Simulation summary

trigonal Pd4SeS7 in P3m1; rVV10; cell volume: 223.4 Å³; number of formula units Z: 1
wurtzite HgTe in P63mc; GGA-PBEsol; unit cell volume (4 atoms): 138.6 Å³; volume per atom: 34.64 Å³
triclinic K2NaTlZn6O8 in P1; r2SCAN meta-GGA; volume of the conventional unit cell (Z = 2): 519.8 Å³; volume per atom: 14.44 Å³
tetragonal Lu4Ti2MgZnN2 in I4/mmm; r2SCAN+rVV10; volume of the conventional unit cell: 358.2 Å³; number of formula units Z: 2
orthorhombic La2PtZn in Amm2; r2SCAN meta-GGA; unit cell volume: 210.7 Å³; number of formula units Z: 2; volume per atom: 26.34 Å³
monoclinic Sr4Ni3PdIn4 in Pm; GGA-PBEsol; unit cell volume: 274.7 Å³; number of atoms in the cell: 12
tetragonal CuCoAlO4 in P4122; r2SCAN+U; unit cell volume (Z = 4): 274.1 Å³; volume per atom: 9.790 Å³
cubic NaBaTiBiO6 in F-43m; GGA-PBEsol; cell volume V (40 atoms): 535.1 Å³
Ni3(HNO3)2(NO3)6 in P21/c; r2SCAN+U+rVV10; volume of the unit cell (Z = 2): 812.5 Å³
orthorhombic BaSrHfZrO6 in Pmmm; SevenNet-l3i5 (machine-learned potential); unit-cell volume: 148.0 Å³; number of formula units Z: 1
tetragonal Mg2GeO4 in I4/mmm; rigid-ion Morse (force field); unit cell volume (14 atoms): 145.2 Å³; volume per atom: 10.37 Å³
rhombohedral MgCr3VSe8 in R3m; r2SCAN meta-GGA; cell volume (hexagonal axes): 851.6 Å³; number of formula units Z: 3